Computed values

- Ga2HfRu3 (P-3m1), (10-10) facet, terminated by half a layer of HfRu, with RuGa beneath: DFT-r2SCAN average surface stress (fxx + fyy)/2 (positive in tension) 2.8 N/m
- Bi2ClO4Tm (P4/mmm), (001) facet, terminated by half a layer of Cl, with Bi beneath: DFT-r2SCAN (remark: 4f levels left out) average surface stress (fxx + fyy)/2 (positive in tension) 0.2 N/m